Calculated properties

At the HSE06 level, orthorhombic Th4N2Sb2SO in C222, no. 21 shows a cell volume of 453.3 Å³ and a number of formula units Z of 2.
According to r2SCAN, rhombohedral Cu2Ni15Sr2 in R-3m, no. 166 has a unit-cell volume (hexagonal axes) of 735.9 Å³ and a number of formula units Z of 3.
At the LDA level, trigonal NiCo2Si6 in P-3m1, no. 164 shows a volume of the conventional unit cell of 111.5 Å³ and a number of formula units Z of 1.
According to HSE06, monoclinic PtCu6O8 in C2/m, no. 12 has a unit cell volume (60 atoms) of 737.4 Å³.
At the r2SCAN+rVV10 level, Mn2Ga2S5 in P63/mmc (remark: not the ground state) shows a unit cell volume (18 atoms) of 359.2 Å³.
According to r2SCAN, cubic GaAgMgCa in F-43m, no. 216 has a unit-cell volume (16 atoms) of 338.9 Å³.
According to r2SCAN, tetragonal AuRh2Si in P4/mmm, no. 123 has a unit cell volume (Z = 1) of 56.64 Å³.
At the BEEF-vdW level, monoclinic Pb2GeSiO8 in C2/m, no. 12 shows a cell volume V (24 atoms) of 281.4 Å³.
According to SCAN, AuCd-type PtMo has a unit cell volume of 59.40 Å³, a number of formula units Z of 2 and a volume per atom of 14.85 Å³.
According to LDA, trigonal SnAl2Ni3 in P-3m1, no. 164 has a unit cell volume (6 atoms) of 75.63 Å³.
According to r2SCAN, monoclinic ZrHf3N in C2/m, no. 12 has a unit cell volume of 375.4 Å³ and a number of formula units Z of 4.
According to r2SCAN, Ca3Y5P4 in R3m has a unit-cell volume (hexagonal axes, 36 atoms) of 1067 Å³ and a volume per atom of 29.64 Å³.
According to rev-vdW-DF2, TeBr2 in P42/mnm has a unit cell volume (6 atoms) of 243.4 Å³ and a volume per atom of 40.57 Å³.
According to MACE-MPA-0 (machine-learned potential), Ga2AlAs3 in I-4m2 has a conventional cell volume of 282.6 Å³, a number of formula units Z of 2 and a volume per atom of 23.55 Å³.
At the PET-MAD-S 1.6 (machine-learned potential) level, Be2Zn2SeTe3 in Cm shows a unit cell volume (16 atoms) of 383.7 Å³.
At the OFR2 level, tetragonal Co4Fe3Ge in P4/mmm, no. 123 shows a cell volume V (8 atoms) of 90.24 Å³.
At the PET-OMat-S (machine-learned potential) level, rhombohedral Sb4MnSe8 in R-3m, no. 166 shows a volume of the unit cell (hexagonal axes) of 1035 Å³ and a number of formula units Z of 3.
At the SevenNet-0 (machine-learned potential) level, orthorhombic Ni2Ru2WNb in Imm2, no. 44 shows a volume of the unit cell of 166.5 Å³, a number of formula units Z of 2 and a volume per atom of 13.87 Å³.
At the PBEsol level, trigonal Pb6SSe3Te2 in P3m1, no. 156 shows a cell volume of 354.2 Å³, a number of formula units Z of 1 and a volume per atom of 29.52 Å³.
At the LDA level, KS in P-6m2 shows a unit cell volume of 109.1 Å³ and a number of atoms in the cell of 4.
At the r2SCAN level, monoclinic TiHf2S4 in C2/m, no. 12 shows a cell volume V of 265.0 Å³ and a number of formula units Z of 2.
According to r2SCAN+rVV10, monoclinic Zr2ON2 in C2/m, no. 12 has a volume of the unit cell (30 atoms) of 363.0 Å³ and a volume per atom of 12.10 Å³.
At the PBEsol level, rhombohedral ZnCd4STe4 in R3m, no. 160 shows a cell volume V (hexagonal axes) of 926.5 Å³ and a number of atoms in the cell of 30.
According to PBEsol, tetragonal GaAl5IrCa in P4mm, no. 99 has a volume of the conventional unit cell (Z = 1) of 150.7 Å³.
According to PET-OMat-S (machine-learned potential), tetragonal ZnPb2SeTe2 in I4mm, no. 107 has a conventional cell volume of 360.9 Å³, a number of atoms in the cell of 12 and a volume per atom of 30.07 Å³.
According to HSE06+D3, rhombohedral As2Se3 in R-3m, no. 166 has a unit cell volume (hexagonal axes) of 324.4 Å³ and a number of formula units Z of 3.
At the Stillinger-Weber (force field) level, orthorhombic HgCd2STe2 in Imm2, no. 44 shows a conventional cell volume of 368.3 Å³ and a number of formula units Z of 2.
At the r2SCAN level, orthorhombic CuTb2Ge3 in Fmmm, no. 69 shows a unit cell volume of 953.3 Å³ and a number of formula units Z of 8.
At the PBE level, NiAs-type SnPt in P6_3/mmc, no. 194 shows a unit cell volume of 83.52 Å³ and a number of formula units Z of 2.
At the r2SCAN+rVV10 level, Rb2LiInAs2 in Ibam shows a unit cell volume (Z = 4) of 683.8 Å³.
According to PBEsol, hexagonal In3Rh2La3 in P-62m, no. 189 has a unit cell volume (Z = 1) of 197.5 Å³.
According to PBEsol, Ir4Pt2NiRhAl4 in I4mm has a conventional cell volume (24 atoms) of 324.7 Å³.